Computed values

Compound & Symmetry & Method & Magnetization M [μB per atom] \\
\hline
WMoN4 & P21 & r2SCAN meta-GGA & 0.00 \\